With r2SCAN, we obtain for RhPd3Ge4 (Pm, No. 6) a distance between the nearest rhodium and germanium atoms of 2.44 Å and a distance between the nearest palladium and germanium atoms of 2.47 Å.
With Boltzmann equation in PET-MAD, on a structure that the potential relaxed and DFT didn't, we obtain for KCaBr3 (Pnma, No. 62) (temperature: 300) a direction-averaged lattice thermal conductivity at room temperature from the phonon BTE with a machine-learning interatomic potential of 0.64 W m⁻¹ K⁻¹, a BTE-calculated κ_latt in the direction of easiest heat flow at room temperature (ML interatomic potential) of 0.70 W m⁻¹ K⁻¹, a lattice contribution to the thermal conductivity at room temperature, minimized over direction (Boltzmann equation, ML interatomic potential) of 0.56 W m⁻¹ K⁻¹, a ratio of largest to smallest principal lattice thermal conductivity at room temperature from the phonon Boltzmann equation with a machine-learnt potential of 1.24, an orientation-averaged phonon thermal conductivity at room temperature excluding phonon-isotope scattering (BTE with MLIP force constants) of 0.64 W m⁻¹ K⁻¹ and a phonon ⟨Γ/ω⟩ at room temperature (MLIP, BTE) of 7.20 %.